DFT results

| formula | symmetry | system | theory | remark | Seebeck coefficient (1e+18 cm⁻³ doping, 300 K) [μV/K] | Seebeck coefficient (1e+19 cm⁻³ doping, 300 K) [μV/K] | Seebeck coefficient (1e+20 cm⁻³ doping, 300 K) [μV/K] | Seebeck coefficient (1e+21 cm⁻³ doping, 300 K) [μV/K] |
|---|---|---|---|---|---|---|---|---|
| AgErGe | P-62m, #189 | p-type carriers | r²SCAN with spin–orbit coupling | The undoped crystal's own electrons and holes change the coefficient by 10 μV/K or more up to 10²⁰ per cm³ at 300 K, up to 10²¹ at 600 K and up to 10²¹ at 900 K, and the second set's often at heavier doping and lower temperature too. Those values, of which some even have their sign reversed, hang on the overlap, and on giving electrons and holes the same relaxation time. r2SCAN can close a real gap. In the DFT code and without spin-orbit coupling, HSE06 gives these bands no gap | -17 | -17 | -14 | 30 |
| monazite-type O4PY | - | electron carriers | HSE06 with spin–orbit coupling | - | -580 | -384 | -204 | -85 |